LuOs3B2 (space group P6/mmm) by r2SCAN -> unit-cell volume (Z = 1) 78.60 Å³